DFT results

TlH3As4O12 in P1 was studied in r²SCAN, where its elastic stiffness C45 equals -1.6 GPa, its elastic stiffness C46 equals -3.6 GPa and its elastic stiffness C56 equals -0.8 GPa.

Hf8RuTe6 in Pmmn was studied in HSE06, where its calculated bandgap energy equals 0.00 eV.

LuB2C in Pbam was studied in r²SCAN, where its free-carrier plasma frequency equals 4.12 eV, its Fermi-surface rms average of vF equals 5.92 ×10⁵ m/s, its λ × ρ0 equals 18.6 ×10⁻¹⁶ Ω m², its min. plasma freq. equals 3.39 eV, its maximum plasma frequency equals 4.96 eV and its ρλ along the most favorable axis equals 13.0 ×10⁻¹⁶ Ω m².

Within r²SCAN+rVV10, ordered Hg0.5Cd0.5S in P3m1 is found to have a theoretical density of 6.18 g/cm3, an E_hull (compound itself excluded from the hull) of 25 meV/atom and a crystal binding energy relative to isolated atoms of 2.55 eV/atom.

Within r²SCAN+rVV10, RbScI4 in C2/c is found to have a Vzz at the Rb nucleus of -2.97 ×10²¹ V/m², a rubidium electric field gradient (EFG) asymmetry parameter of 0.94, a size of the Rb NMR quadrupolar coupling CQ of 9.59 MHz, a highest Rb NQR frequency of 5.46 MHz, a Vzz at the Sc nucleus of 1.16 ×10²¹ V/m² and a scandium electric field gradient (EFG) asymmetry parameter of 0.29.

Within r²SCAN+rVV10, ordered HgTe0.25Se0.75 in P-43m is found to have a cell volume per atom of 30.4 Å3/atom.

Within r²SCAN, Zr2FeIr3Si4 in P-4m2 is found to have a Vzz at the Zr nucleus of 5.03 ×10²¹ V/m², a zirconium electric field gradient (EFG) asymmetry parameter of 0.06, a size of the Zr NMR quadrupolar coupling CQ of 21.4 MHz, a highest Zr NQR frequency of 6.41 MHz, a Vzz at the Fe nucleus of 4.93 ×10²¹ V/m² and an iron electric field gradient (EFG) asymmetry parameter of 0.17.

Within HSE06 + SOC, holes in ordered AgSn0.5Ge0.5S2 in Pmn2_1 is found to have a thermopower S with 1e+18 carriers/cm³ at 300 K of 586 μV K⁻¹, a thermopower S with 1e+19 carriers/cm³ at 300 K of 389 μV K⁻¹, a thermopower S with 1e+20 carriers/cm³ at 300 K of 199 μV K⁻¹ and a thermopower S with 1e+21 carriers/cm³ at 300 K of 48 μV K⁻¹.

Within r²SCAN, Hg2Ge2AsP3 in C2 (at 600 K) is found to have an ω at 50% κph accumulation (100 nm grains) of 44 cm^-1 and an ω at 90% κph accumulation (100 nm grains) of 132 cm^-1.

Within r²SCAN + SOC, GeTe2 in I-42d (remark: The undoped crystal's own electrons and holes change the coefficient by 10 μV/K or more up to 10¹⁹ per cm³ at 600 K and up to 10²⁰ at 900 K, and the second set's often at heavier doping and lower temperature too. Those values, of which some even have their sign reversed, hang on the gap, and on giving electrons and holes the same relaxation time. r2SCAN usually makes a gap too narrow. HSE06 gives these bands a gap of 0.61 eV) is found to have an undoped conductivity σ along lattice vector a divided by scattering time τ at 300 K of 0.0093 ×10¹⁸ per Ω m s, an undoped conductivity σ along lattice vector a divided by scattering time τ at 600 K of 0.30 ×10¹⁸ per Ω m s, an undoped conductivity σ along lattice vector a divided by scattering time τ at 900 K of 1.3 ×10¹⁸ per Ω m s, an intrinsic electrical conductivity in the c direction divided by the relaxation time at 300 K of 0.013 ×10¹⁸ per Ω m s, an intrinsic electrical conductivity in the c direction divided by the relaxation time at 600 K of 0.35 ×10¹⁸ per Ω m s and an intrinsic electrical conductivity in the c direction divided by the relaxation time at 900 K of 1.4 ×10¹⁸ per Ω m s.

Within r²SCAN, BaCuP in P6_3/mmc is found to have an optical absorption per unit volume of a small spherical particle in water between 400 and 700 nm of 13 μm²/μm³ and an optical absorption per unit volume of a small spherical particle in water between 700 and 1350 nm of 1.0 μm²/μm³.

Within r²SCAN+SOC, ordered Hf0.5Zr0.5Cu in P4mm is found to have a density of states within about 0.2 eV of the Fermi energy of 0.550 states/eV per atom and a mean magnitude of the group velocity on the Fermi surface of 4.813 10⁵ m/s.

Within r²SCAN, ordered Sn0.25Ge0.75O2 in C2/m (-1% uniaxial strain along [100]) is found to have a lattice parameter a of 8.867 Å, a unit cell dimension b of 5.949 Å, a lattice parameter c of 4.537 Å, a theoretical density of 6.448 g/cm3, an average nearest-neighbor distance ⟨dNN⟩ of 1.903 Å and a minimum first-shell distance around Ge of 1.876 Å.

Y2CoAu in Amm2 was studied in r²SCAN + SOC, where its Co orbital moment for magnetization along the a axis equals 0.063 Bohr magnetons and its orbital contribution to the Co magnetic moment with spins oriented along the c axis equals 0.101 Bohr magnetons.

As measured, V3Ge (Pm-3n) has a bulk modulus of 176.7 GPa (A15, 4 K, adiabatic). Within LDA, A15-type V3Ge is found to have an incompressibility of 216 GPa.

Within r²SCAN, v_V^0 in ZrVSi in P4/nmm (V-rich) is found to have an E_f (unrelaxed) of 3.04 eV and a ΔM_net of 1.3 Bohr magnetons.